First-principles data

cubic Pa<sub>3</sub>Ir<sub>3</sub>Sb<sub>4</sub> (I-43d) | r2SCAN+rVV10 | cell volume V 887.6 Å³ | number of formula units Z 4
rhombohedral MoSTe (R3m) | rev-vdW-DF2 | volume of the unit cell (hexagonal axes, Z = 3) 190.4 Å³ | volume per atom 21.15 Å³
tetragonal Ba<sub>2</sub>Cu<sub>2</sub>ZnO<sub>2</sub>S<sub>2</sub> (I4/mmm) | LDA+U | cell volume V 286.4 Å³ | number of atoms in the cell 18
monoclinic Ba<sub>5</sub>Cu<sub>2</sub> (C2/c) | DFT (r2SCAN) | cell volume (28 atoms) 1260 Å³
InAlPAs (Pmm2) | hybrid DFT (HSE06) | conventional cell volume 193.5 Å³ | number of formula units Z 2
trigonal YGa<sub>5</sub>N<sub>6</sub> (P3m1) | DFT (r2SCAN) | unit cell volume 151.5 Å³ | number of atoms in the cell 12
rhombohedral Pb<sub>8</sub>Bi<sub>4</sub>I<sub>3</sub>Br (R-3m) | PET-MAD-S 1.6 (machine-learned potential) | conventional cell volume (hexagonal axes, 48 atoms) 1811 Å³ | volume per atom 37.73 Å³
TiVO4 (Cmmm) | DFT-PBE | unit cell volume (Z = 2) 124.2 Å³ | volume per atom 10.35 Å³
hexagonal Hf<sub>3</sub>Co<sub>2</sub>Zn<sub>3</sub> (P-62m) | DFT (r2SCAN) | cell volume V (Z = 1) 129.2 Å³
monoclinic NiW<sub>2</sub>O<sub>6</sub> (P2<sub>1</sub>/c) | hybrid DFT (HSE06) | volume of the unit cell (36 atoms) 389.9 Å³ | volume per atom 10.83 Å³
AgHN2O6 (C2/c) | r2SCAN+rVV10 | cell volume (40 atoms) 444.0 Å³
orthorhombic Ca<sub>2</sub>PtSi<sub>3</sub> (Fmmm) | DFT (r2SCAN) | unit cell volume 997.0 Å³ | number of formula units Z 8
orthorhombic PtPdCo<sub>3</sub> (Imm2) | DFT-PBEsol | unit cell volume (Z = 2) 123.9 Å³ | volume per atom 12.39 Å³
cubic Rb<sub>2</sub>LiLaF<sub>6</sub> (Fm-3m) | DFT (r2SCAN) | unit cell volume (Z = 4) 673.6 Å³ | volume per atom 16.84 Å³
ferroselite (FeSe<sub>2</sub>) | r2SCAN0 | volume of the conventional unit cell (Z = 2) 100.9 Å³
monoclinic SrN<sub>2</sub> (C2/c) | DFT (r2SCAN) | cell volume 184.8 Å³ | number of formula units Z 4